Calculated properties

HSE06 run on Rh6Zn3Al2Ga (space group Cmmm) finished: unit-cell volume = 318.1 Å³, number of atoms in the cell = 24
vdW-DF2 run on TiTaSnSe6 (space group P3m1) finished: unit-cell volume = 240.4 Å³, number of formula units Z = 1